{"compound": "Cu3As", "space_group": "Pm-3m", "method": "r²SCAN", "occupation n_3d per Cu atom": 9.7, "copper 3d band centre (filled states only, Fermi level at zero) [eV]": -3.21, "occupation n_4s per As atom": 1.8, "arsenic 4s band centre (filled states only, Fermi level at zero) [eV]": -11.55, "occupation n_4p per As atom": 4.1, "arsenic 4p band centre (filled states only, Fermi level at zero) [eV]": -4.58}
{"compound": "Ba2Zn3GaGe4", "space_group": "#115", "method": "r²SCAN", "C11 [GPa]": 92.0, "C12 [GPa]": 51.2, "C13 [GPa]": 36.7, "C33 [GPa]": 104, "C44 [GPa]": 52.6, "C66 [GPa]": 38.8}
{"compound": "I41/amd TiO2(112) on P-4m2 Si3Ge(112) [diamond structure (110)], fit 3", "method": "r2SCAN+rVV10 with HSE06 band edges", "valence-band offset (TiO2 minus Si3Ge) [eV]": -2.83, "conduction-band offset (TiO2 minus Si3Ge) [eV]": -0.0603}
{"compound": "V3Fe3Al2", "space_group": "#160", "method": "r²SCAN", "ε2^inter(3 eV)": 23, "ε2^inter(5 eV)": 6.8}
{"compound": "LiHSe", "space_group": "Cc", "system": "+1.6% uniaxial strain along [001]", "method": "PET-OMat-S (machine-learned potential)", "mean atomic volume [Å3/atom]": 18.7}
{"compound": "Rb2Mn3O4", "space_group": "C2/c", "method": "r2SCAN+U", "electron density-of-states effective mass [m0]": 0.41, "effective density of states for electrons at T = 300 K [per cm³]": 6.7e+18, "energy of the next same-spin conduction band above the lowest conduction band [eV]": 2.00, "effective hole mass [m0]": 3.9, "density of states effective mass of holes [m0]": 6.3, "Nv at 300 K [per cm³]": 4e+20}
{"compound": "Mn2TiSi", "space_group": "#123", "method": "r²SCAN", "electronic density of states at the Fermi level N(EF) [per eV per atom]": 0.62}
{"compound": "Hf3S", "space_group": "#167", "system": "at the lattice parameters of Ti3S", "method": "r²SCAN", "avg. NN distance rNN [angstrom]": 2.306, "average Hf-site bond length (2 nearest neighbors) [angstrom]": 2.306}
{"compound": "La3Pd2Sn4", "space_group": "#12", "method": "r²SCAN", "⟨V_Bader⟩(La) [Å3]": 24.3, "⟨V_Bader⟩(Pd) [Å3]": 26.2, "⟨V_Bader⟩(Sn) [Å3]": 30.4}
{"compound": "ordered Zr0.5Ti0.5CrAs", "space_group": "#26", "system": "double counting: fixed, bands: pbesol, kelvin: 600", "method": "PBEsol+DMFT at 600 K with a fixed double counting", "spectral weight on magnetic ions normalised to the total at the poorer edge of the DMFT energy gap, assigned 0 if there is no gap or a broad band sets it [%]": 0.00}
{"compound": "Mg8Sn2Si", "space_group": "C2/m", "method": "r²SCAN", "rigidity modulus [GPa]": 13.0, "elastic modulus (E) [GPa]": 35.2, "transverse contraction ratio": 0.35, "density [g/cm³]": 3.02, "bulk modulus under hydrostatic loading [GPa]": 33.7, "A^U": 9.2}
{"compound": "Cs2Ce4Cu4S9", "space_group": "#12", "method": "r²SCAN", "mean atomic volume [Å3/atom]": 24.8}
{"compound": "VPt8", "space_group": "#139", "method": "r²SCAN", "E_f [eV per atom]": -0.29}
{"compound": "BaSbAsO6", "space_group": "P312", "method": "r²SCAN", "u_rms,∥c(Ba, 298 K) [angstrom]": 0.076, "square root of the mean-square displacement (MSD) of Ba along an axis normal to c at 298 K [angstrom]": 0.099, "u_rms,∥c(Sb, 298 K) [angstrom]": 0.079, "square root of the mean-square displacement (MSD) of Sb along an axis normal to c at 298 K [angstrom]": 0.062, "u_rms,∥c(As, 298 K) [angstrom]": 0.079, "square root of the mean-square displacement (MSD) of As along an axis normal to c at 298 K [angstrom]": 0.063}
{"compound": "FrBiS2", "space_group": "#166", "method": "r2SCAN+rVV10 shifted to the HSE06 gap", "refractive index at 589 nm (E ⊥ c)": 3.15, "index of refraction along c at a wavelength of 589 nm": 2.86}
{"compound": "BaMgAu2Sn", "space_group": "#119", "method": "r²SCAN", "ε2^inter(0.5 eV)": 38, "ε2^inter(0.75 eV)": 30, "ε2^inter(1 eV)": 25, "ε2^inter(1.25 eV)": 25, "ε2^inter(1.5 eV)": 29, "ε2^inter(2 eV)": 18}
{"compound": "Sc2Mg3Cu4", "space_group": "#164", "method": "r²SCAN", "bulk modulus [GPa]": 77}
{"compound": "CuSiAsS", "space_group": "R3m", "method": "HISS", "theoretical band gap Eg [eV]": 1.35}
{"compound": "RbSrCaO6I", "space_group": "#146", "system": "under an applied pressure of 10 GPa", "method": "r2SCAN+D4", "mean atomic volume [Å3/atom]": 14.2}
{"compound": "NiSbSe", "space_group": "#31", "method": "r²SCAN", "electronic density of states at the Fermi level N(EF) [per eV per atom]": 0.51}
{"compound": "CeCo3B2", "space_group": "#191", "method": "B3LYP", "unit-cell parameter a [angstrom]": 5.250, "cell parameter along the c axis [angstrom]": 2.937, "lab value": "a = 5.058 Å (298 K)"}
{"compound": "Imma BaAg2(011) on a Pm-3m ZrRh3(111) substrate", "method": "r2SCAN+rVV10", "work of interfacial separation [J m-2]": 2.17, "shortest interatomic distance across the interface [angstrom]": 2.65, "contact potential [eV]": -2.17}
{"compound": "HfTiCSb", "space_group": "P-6m2", "method": "r²SCAN", "E_f [eV per atom]": -0.78}
{"compound": "Ag5(AsO4)F2", "space_group": "#38", "method": "r2SCAN+SOC", "spin-orbit-induced spin splitting in the valence band [meV]": 0.00, "CB spin splitting [meV]": 0.00}
{"compound": "Au2CuIn2Sn", "space_group": "#115", "system": "Al at the In position (4-fold site), on 1 of 8 sublattice sites", "method": "HSE", "mean density of states in a window of roughly ±0.4 eV centred on EF [states/eV per atom]": 0.311}
{"compound": "Fm-3m Cu(111) on a R-3m Bi2GeTe4(0001) substrate", "method": "r2SCAN+rVV10", "shortest interatomic distance across the interface [angstrom]": 2.69, "interface dipole [eV]": 0.655}
{"compound": "ordered GaSe0.5S0.5", "space_group": "#164", "method": "r2SCAN+rVV10", "phonon contribution to the Helmholtz free energy (T = 50 K) [meV atom⁻¹]": 35, "phonon contribution to the Helmholtz free energy (T = 100 K) [meV atom⁻¹]": 31, "phonon contribution to the Helmholtz free energy (T = 200 K) [meV atom⁻¹]": 13, "phonon contribution to the Helmholtz free energy (T = 298 K) [meV atom⁻¹]": -16, "phonon contribution to the Helmholtz free energy (T = 600 K) [meV atom⁻¹]": -145, "phonon contribution to the Helmholtz free energy (T = 1000 K) [meV atom⁻¹]": -376}
{"compound": "C24H16Au2N8Pt", "space_group": "#2", "method": "r2SCAN+rVV10", "electron density-of-states effective mass [m0]": 3.3, "effective density of states for electrons at T = 300 K [per cm³]": 1.5e+20, "gap to the next-higher conduction band [eV]": 0.60, "effective hole mass [m0]": 11, "density of states effective mass of holes [m0]": 7.1, "Nv at 300 K [per cm³]": 4.8e+20}
{"compound": "K3NiO2", "space_group": "#136", "method": "r2SCAN+SOC", "orbital contribution to the Ni magnetic moment with spins oriented along the c axis [Bohr magnetons]": 0.042, "orbital contribution to the O magnetic moment with spins oriented along the c axis [Bohr magnetons]": 0.000, "mL(Ni) with spins along the a direction [Bohr magnetons]": 0.059, "mL(O) with spins along the a direction [Bohr magnetons]": 0.004}
{"compound": "(0 0 1) BaCu2O3 surface", "space_group": "#65", "system": "outermost layer half a plane of Ba, subsurface Cu2O3", "method": "r²SCAN", "local magnetic moment of the topmost Cu atoms [Bohr magnetons]": 0.49}
{"compound": "Tl2ReI2Cl4", "space_group": "#12", "method": "r2SCAN+rVV10 shifted to the HSE06 gap", "refractive index at 589 nm at 20° to the c axis": 2.39, "index of refraction for b-polarized light (589 nm)": 2.40, "refractive index at 589 nm in a direction 54° from the a axis": 2.52}
{"compound": "BaSiP2O8", "space_group": "#12", "method": "GGA-PBEsol", "lowest zone-center optical phonon frequency (negative if imaginary) [1/cm]": 84.69, "mean clamped-ion dielectric constant": 2.906, "isotropically averaged refractive index n(λ → ∞)": 1.705}